Simulation summary

Crystal  Space group  Functional  Remark  Result
ZrSSe  P-3m1, No. 164  PBE+D3(BJ)  doubtful  unit-cell volume 138.2 Å³; number of atoms in the cell 6
CGeSi  P-3m1, No. 164  HSE06 hybrid DFT  -  unit-cell volume (Z = 2) 96.59 Å³; volume per atom 16.10 Å³
CaMg2PBi  P3m1, No. 156  PET-OMAD-S+D3(BJ) (machine-learned potential)  -  unit-cell volume 119.6 Å³; number of atoms in the cell 5
MgZnSc3SbS8  P2_1/m, No. 11  HSE06 hybrid DFT  -  unit-cell volume 612.6 Å³; number of atoms in the cell 28; volume per atom 21.88 Å³
Pb2SiGe3  P3m1, No. 156  PET-OMat-S (machine-learned potential)  -  unit-cell volume 175.8 Å³; number of formula units Z 1; volume per atom 29.30 Å³
Sr3As2  Immm  DFT (PBEsol)  -  unit-cell volume 389.2 Å³; number of atoms in the cell 10; volume per atom 38.92 Å³
LBO (LiB3O5)  -  vdW-DF3-opt2  -  unit-cell volume (Z = 4) 320.8 Å³
rock-salt SrTe  Fm-3m  DFT (PBEsol)  -  unit-cell volume 288.3 Å³; number of atoms in the cell 8